ScCo3B [Pm-3m] was studied in r2SCAN, where its interband ε2 (3 eV) equals 15 and its interband ε2 (5 eV) equals 8.0.
Within r2SCAN + SOC, K2Zr(BO3)2 [R-3m] is found to have a valence spin splitting of 0.00 meV, a valence spin splitting coefficient α of 0.00 eV Å, a conduction spin splitting of 0.00 meV and a conduction spin splitting coefficient α of 0.00 eV Å.